DFT results

Q: What does r²SCAN give for a neutral vacant silicon site (VSi) in triclinic Ge3Si13 (P1) (1a position, fractional coordinates 0.88, 0.79, 0.98, silicon-rich environment)?
A: The formation energy is 3.59 eV.